First-principles data

According to r2SCAN+rVV10, Sr2Ge2Bi (P4/mbm) has an absorptive part of the interband relative permittivity at 3 eV of 8.6 and an absorptive part of the interband relative permittivity at 5 eV of 4.8.
At the DFT (r2SCAN) level, HfZr2 (Cmcm) shows an absorptive part of the interband relative permittivity at 0.5 eV of 32, an absorptive part of the interband relative permittivity at 0.75 eV of 50, an absorptive part of the interband relative permittivity at 1 eV of 43, an absorptive part of the interband relative permittivity at 1.25 eV of 34, an absorptive part of the interband relative permittivity at 1.5 eV of 36 and an absorptive part of the interband relative permittivity at 2 eV of 28.
According to DFT (r2SCAN), BaMgIrSi (P4/nmm) has an absorptive part of the interband relative permittivity at 0.5 eV of 31, an absorptive part of the interband relative permittivity at 0.75 eV of 24, an absorptive part of the interband relative permittivity at 1 eV of 26, an absorptive part of the interband relative permittivity at 1.25 eV of 21, an absorptive part of the interband relative permittivity at 1.5 eV of 14 and an absorptive part of the interband relative permittivity at 2 eV of 8.6.
According to r2SCAN+rVV10, CsTlAgCl4 (Cmcm) has an absorptive part of the interband relative permittivity at 3 eV of 0.82 and an absorptive part of the interband relative permittivity at 5 eV of 1.8.
At the DFT (r2SCAN) level, Ca2Au4Ga3Al (P-4m2) shows an absorptive part of the interband relative permittivity at 0.5 eV of 111, an absorptive part of the interband relative permittivity at 0.75 eV of 61, an absorptive part of the interband relative permittivity at 1 eV of 32, an absorptive part of the interband relative permittivity at 1.25 eV of 22, an absorptive part of the interband relative permittivity at 1.5 eV of 15 and an absorptive part of the interband relative permittivity at 2 eV of 18.
At the DFT (r2SCAN) level, YPt2Zn9 (I41/amd) shows an absorptive part of the interband relative permittivity at 3 eV of 14 and an absorptive part of the interband relative permittivity at 5 eV of 5.5.
At the DFT (r2SCAN) level, YPdPt4 (F-43m) shows an absorptive part of the interband relative permittivity at 0.5 eV of 93, an absorptive part of the interband relative permittivity at 0.75 eV of 56, an absorptive part of the interband relative permittivity at 1 eV of 52, an absorptive part of the interband relative permittivity at 1.25 eV of 38, an absorptive part of the interband relative permittivity at 1.5 eV of 30 and an absorptive part of the interband relative permittivity at 2 eV of 30.
According to r2SCAN+U, NiSbO4 (I41md) has an absorptive part of the interband relative permittivity at 3 eV of 2.5 and an absorptive part of the interband relative permittivity at 5 eV of 2.4.
At the DFT (r2SCAN) level, SrAgAuGa2 (Imm2) shows an absorptive part of the interband relative permittivity at 3 eV of 7.2 and an absorptive part of the interband relative permittivity at 5 eV of 4.5.
According to DFT (r2SCAN), Nb2CrRu (P4/mmm) has an absorptive part of the interband relative permittivity at 0.5 eV of 68, an absorptive part of the interband relative permittivity at 0.75 eV of 54, an absorptive part of the interband relative permittivity at 1 eV of 44, an absorptive part of the interband relative permittivity at 1.25 eV of 43, an absorptive part of the interband relative permittivity at 1.5 eV of 45 and an absorptive part of the interband relative permittivity at 2 eV of 36.
At the DFT (r2SCAN) level, Nd2Zn5Pb (Cmcm) shows an absorptive part of the interband relative permittivity at 0.5 eV of 65, an absorptive part of the interband relative permittivity at 0.75 eV of 42, an absorptive part of the interband relative permittivity at 1 eV of 34, an absorptive part of the interband relative permittivity at 1.25 eV of 31, an absorptive part of the interband relative permittivity at 1.5 eV of 27 and an absorptive part of the interband relative permittivity at 2 eV of 18.
According to DFT (r2SCAN), HfFe2Si2 (I4/mmm) has an absorptive part of the interband relative permittivity at 0.5 eV of 60, an absorptive part of the interband relative permittivity at 0.75 eV of 48, an absorptive part of the interband relative permittivity at 1 eV of 37, an absorptive part of the interband relative permittivity at 1.25 eV of 31, an absorptive part of the interband relative permittivity at 1.5 eV of 23 and an absorptive part of the interband relative permittivity at 2 eV of 25.
At the DFT (r2SCAN) level, Sr2GaSn6 (Amm2) shows an absorptive part of the interband relative permittivity at 3 eV of 13 and an absorptive part of the interband relative permittivity at 5 eV of 5.1.
At the DFT (r2SCAN) level, La2Ni4GaP3 (P-4m2) shows an absorptive part of the interband relative permittivity at 0.5 eV of 50, an absorptive part of the interband relative permittivity at 0.75 eV of 28, an absorptive part of the interband relative permittivity at 1 eV of 18, an absorptive part of the interband relative permittivity at 1.25 eV of 17, an absorptive part of the interband relative permittivity at 1.5 eV of 17 and an absorptive part of the interband relative permittivity at 2 eV of 11.
According to DFT (r2SCAN), Sr2ZrPt4Sn3 (P-4m2) has an absorptive part of the interband relative permittivity at 3 eV of 12 and an absorptive part of the interband relative permittivity at 5 eV of 6.4.
According to DFT (r2SCAN), CaAg5Zn2 (Immm) has an absorptive part of the interband relative permittivity at 3 eV of 2.9 and an absorptive part of the interband relative permittivity at 5 eV of 4.7.